Task: estimate the r2SCAN meta-GGA result for B4 Co6 Y1 Zr1 [P6/mmm].
Answer: mass density 7.61 g cm⁻³, energy relative to the most stable decomposition products 57 meV atom⁻¹, crystal binding energy relative to isolated atoms 5.67 eV per atom and N(E_F) 0.24 per eV per atom

Task: estimate the r2SCAN meta-GGA result for Er2PtAu [Pmc21].
Answer: mass density 13.70 g cm⁻³, energy relative to the most stable decomposition products 6 meV atom⁻¹ and N(E_F) 0.49 per eV per atom

Q: What does r2SCAN meta-GGA give for Al1 Fe2 V1 [Fm-3m] (+0.5% (001) biaxial strain)?
A: The mass density is 6.904 g cm⁻³, the ⟨d_NN⟩ is 2.456 Å, the shortest Fe–neighbor distance in the first coordination shell is 2.456 Å, the distance from iron to the furthest atom in its first coordination sphere is 2.456 Å and the out-of-plane strain normal to (001) is -0.274 %.

Task: estimate the r2SCAN meta-GGA result for BaMg2Cl6 [P-31m].
Answer: mass density 2.69 g cm⁻³, energy relative to the most stable decomposition products 24 meV atom⁻¹ and crystal binding energy relative to isolated atoms 3.87 eV per atom

Q: What does r2SCAN meta-GGA give for Rb3Ag2H4I4F5 [P-42m]?
A: The mass density is 4.03 g cm⁻³, the energy relative to the most stable decomposition products is 4 meV atom⁻¹ and the crystal binding energy relative to isolated atoms is 3.05 eV per atom.

Q: What does r2SCAN meta-GGA give for Ca3 Mo1 O5 [C2/c]?
A: The mass density is 4.22 g cm⁻³, the energy relative to the most stable decomposition products is 106 meV atom⁻¹ and the crystal binding energy relative to isolated atoms is 5.70 eV per atom.

Task: estimate the r2SCAN meta-GGA result for C2 Mg1 N3 Zr4 [Immm].
Answer: mass density 6.18 g cm⁻³, energy relative to the most stable decomposition products 21 meV atom⁻¹, crystal binding energy relative to isolated atoms 6.86 eV per atom and N(E_F) 0.13 per eV per atom

Q: What does r2SCAN meta-GGA give for O6 Rb1 [C2/c]?
A: The mass density is 2.82 g cm⁻³, the energy relative to the most stable decomposition products is -16 meV atom⁻¹ and the crystal binding energy relative to isolated atoms is 2.98 eV per atom.